DFT results

Crystal, Space group, Method, Largest local spin moment inside an integration sphere [μ_B]
Ba4Y2Cu6O13, #47, DFT (r2SCAN), 0.47